r²SCAN run on In1 O8 Rb1 Se2 (R-3, #148), T/K = 300 finished: c-axis lattice thermal conductivity of a single 100 nm grain = 0.58 W/m·K
r²SCAN run on Os1 W3 Zr2 (R-3m, #166), (20-25) surface plane finished: work function Φ = 3.89 eV
r²SCAN run on B1 H1 O4 Zn2 (P21, #4) finished: specific isochoric heat capacity cv at T = 298 K = 0.606 J/(g K)
SCAN+rVV10 run on S7 Se1 Sn3 Ti1 (R3m, #160), neutral interstitial sulfur (S_i), 24 atoms per supercell, pure elements as reference (remark: doubtful: it includes the strain energy of another functional's geometry) finished: formation energy E_f = 0.85 eV
r²SCAN+rVV10 run on Be3 Se4 Zn1 (Cm, #8) finished: theoretical density = 4.62 g cm⁻³, ΔE vs. competing phases = 21 meV atom⁻¹, crystal binding energy relative to isolated atoms = 3.91 eV per atom
r²SCAN run on Ga1 Rh3 Y2 (R-3m, #166) finished: abs. cross section per particle volume (small sphere in water, 400–700 nm) = 14 μm²/μm³, abs. cross section per particle volume (small sphere in water, 700–1350 nm) = 3.9 μm²/μm³
r²SCAN+rVV10 with HSE06 band edges run on AgCu2NbSe4 (P-42m), V on Nb's site, in the growth that favours it most finished: E_form (EF at midgap) = 0.17 eV
PBEsol+D3(BJ) run on Al2 In2 N1 P3 (Amm2, #38), (001)-plane biaxial strain: -1.5% finished: calculated bandgap = 0.00 eV
r²SCAN+U+rVV10 run on Ni2 O5 Sr3 (Immm, #71) finished: theoretical density = 5.70 g cm⁻³, ΔE vs. competing phases = 96 meV atom⁻¹
r²SCAN+U, at the ground state's structure run on B1 I1 N2 Sr2 (P21/m, #11) finished: estimated energy separation from the Ce³⁺ 5d state to the conduction band minimum = 0.63 eV
r²SCAN+rVV10 run on Ag (001) in contact with NiGe (210) finished: work of separation = 1.88 J/m2, min(W_sep, 2γ_metal) = 1.88 J/m2, Young–Dupré contact angle = 63 deg, metal–substrate distance = 1.80 Å
r²SCAN and r²SCAN+rVV10 run on Au2 Ge1 S3 (Cmc21, #36) (remark: signs depend on the cell's orientation) finished: ionic Pockels coefficient r23 = 0.04 pm/V, ionic Pockels coefficient r13 = 0.00 pm/V, ionic Pockels coefficient r42 = -0.05 pm/V, ionic Pockels coefficient r51 = 0.18 pm/V, ionic Pockels coefficient r33 = 0.16 pm/V
r²SCAN+rVV10 run on In2 Sb4 Sn1 Zn1 (I-42m, #121) finished: average frequency weighted by the Zn partial VDOS = 137 cm^-1, average frequency weighted by the In partial VDOS = 116 cm^-1, average frequency weighted by the Sn partial VDOS = 124 cm^-1, average frequency weighted by the Sb partial VDOS = 122 cm^-1
r²SCAN run on Ga1 Mg1 Pd1 Sr1 (R3m, #160) finished: zz component of the Ga electric-field-gradient tensor in its principal axis system = 4.21 ×10²¹ V/m², Ga-site field-gradient asymmetry parameter = 0.00, Ga quadrupolar coupling constant CQ (absolute value) = 17.4 MHz, highest nuclear quadrupole resonance frequency of gallium = 8.69 MHz
r²SCAN+SOC run on Ca(HSeO3)2·H2O (P-1), holes (remark: The holes are so heavy that they may hop rather than move in bands, which the calculation assumes) finished: 300 K Seebeck coefficient when doped to 1e+18 carriers per cubic centimeter = 734 uV/K, 300 K Seebeck coefficient when doped to 1e+19 carriers per cubic centimeter = 536 uV/K, 300 K Seebeck coefficient when doped to 1e+20 carriers per cubic centimeter = 337 uV/K, 300 K Seebeck coefficient when doped to 1e+21 carriers per cubic centimeter = 135 uV/K
r²SCAN run on Cu1 Ni1 Rh1 Sr1 (R3m, #160) finished: bare plasma frequency ωpl = 3.10 eV, rms band velocity at the Fermi level = 3.54 ×10⁵ m/s, product of resistivity and mean free path = 19.0 ×10⁻¹⁶ Ω m², lowest free-carrier plasma energy = 2.12 eV, plasma frequency along the direction where it is highest = 3.49 eV, resistivity–mean free path product along the best axis = 13.9 ×10⁻¹⁶ Ω m²